DFT results

## ordered Mg0.25Cd0.25Zn0.5Se (Cm, #8)
PET-OMat-S (machine-learned potential) results
volume of the conventional unit cell: 414.7 Å³
number of atoms in the cell: 16
volume per atom: 25.92 Å³

## CdPb3SSeTe2 (Fmmm)
PET-OMAD-S (machine-learned potential) results
cell volume: 1927 Å³
number of formula units Z: 8
volume per atom: 30.11 Å³

## HfO4Sn (I41/a, #88)
MS2 results
unit cell volume (24 atoms): 267.4 Å³

## HfMoS2Te2 (P3m1, #156)
optB88-vdW results
unit-cell volume: 146.2 Å³
number of atoms in the cell: 6

## N5Sc2Ti2Zr (R-3m, #166)
r2SCAN results
volume of the conventional unit cell (hexagonal axes, Z = 3): 321.0 Å³
volume per atom: 10.70 Å³

## RbScTe2 (R3m, #160)
LDA results
unit-cell volume (hexagonal axes, 12 atoms): 382.9 Å³

## HfO6PbSr2 (C2/m, #12)
MACE-MPA-0 (machine-learned potential) results
cell volume (20 atoms): 290.7 Å³

## Ga2LaPt2 (P4/nmm, #129)
SevenNet-0 (machine-learned potential) results
unit cell volume (Z = 2): 199.5 Å³
volume per atom: 19.95 Å³